When Lu2 O5 Ru1 [C2/m, #12] is calculated with PET-OMat, harmonic, on a structure that the potential relaxed and DFT didn't, the edge ratio ν_high/ν_low of the lowest-lying vibrational band gap predicted by an ML potential (1 for a gapless spectrum) is 1.1, the zero-point vibrational energy (ZPVE) from a machine-learning interatomic potential is 61.8 meV/atom and the vibrational contribution to the entropy at T = 298 K (ML potential) is 164.0 J/(mol K).
We ran a learned potential, harmonic, on a structure that the potential relaxed and DFT didn't on AlB2-type ScB2 and found that its edge ratio ν_high/ν_low of the lowest-lying vibrational band gap predicted by an ML potential (1 for a gapless spectrum) is 1, its zero-point vibrational energy (ZPVE) from a machine-learning interatomic potential is 92.2 meV/atom and its vibrational contribution to the entropy at T = 298 K (ML potential) is 32.4 J/(mol K).
When TaRh3Ge3 [Pnma] is calculated with PET-MAD, harmonic, on a structure that the potential relaxed and DFT didn't, the edge ratio ν_high/ν_low of the lowest-lying vibrational band gap predicted by an ML potential (1 for a gapless spectrum) is 1, the zero-point vibrational energy (ZPVE) from a machine-learning interatomic potential is 29.9 meV/atom and the vibrational contribution to the entropy at T = 298 K (ML potential) is 240.1 J/(mol K).
We ran PET-OMat, harmonic, on a structure that the potential relaxed and DFT didn't on Co3 Mg3 Sc2 [R-3m, #166] and found that its edge ratio ν_high/ν_low of the lowest-lying vibrational band gap predicted by an ML potential (1 for a gapless spectrum) is 1, its zero-point vibrational energy (ZPVE) from a machine-learning interatomic potential is 33.9 meV/atom and its vibrational contribution to the entropy at T = 298 K (ML potential) is 245.6 J/(mol K).